Fe₂Mn₂GeAs in Pmma / DFT-r2SCAN / shear modulus G 51 GPa / E-modulus 132 GPa